Calculated properties

## monoclinic Na4CuTeO6 [C2/c]
r2SCAN+U results
cell volume: 565.0 Å³
number of atoms in the cell: 48

## Na<sub>2</sub>TeF<sub>6</sub> [P312]
r2SCAN results
cell volume (Z = 1): 133.0 Å³

## C<sub>14</sub>H<sub>40</sub>Si<sub>6</sub> [P-1]
r2SCAN+rVV10 results
cell volume: 547.8 Å³
number of atoms in the cell: 60
volume per atom: 9.130 Å³

## Ga<sub>2</sub>NP [P3m1]
PBEsol results
cell volume (Z = 2): 123.9 Å³

## rock-salt YSb [Fm-3m]
rev-vdW-DF2 results
cell volume (8 atoms): 238.2 Å³

## FeGe2 [I4/mcm]
PBE results
cell volume: 172.9 Å³
number of atoms in the cell: 12

## cubic HfO2 [Fm-3m]
revPBE results
cell volume: 133.1 Å³
number of atoms in the cell: 12

## Li<sub>2</sub>Fe<sub>4</sub>O<sub>7</sub> [P-1]
r2SCAN+U results
cell volume (13 atoms): 127.9 Å³

## Mn<sub>5</sub>Ni [P-62m]
MEAM (force field) results
cell volume (Z = 1): 73.46 Å³

## Sm<sub>2</sub>V<sub>2</sub>O<sub>7</sub> [Fd-3m]
r2SCAN+U results
cell volume (Z = 8): 1044 Å³

## YOI [P4/nmm]
r2SCAN+rVV10 results
cell volume (6 atoms): 141.5 Å³
volume per atom: 23.58 Å³

## HfSi<sub>2</sub>N<sub>4</sub> [Pm]
PBE results
cell volume (14 atoms): 172.9 Å³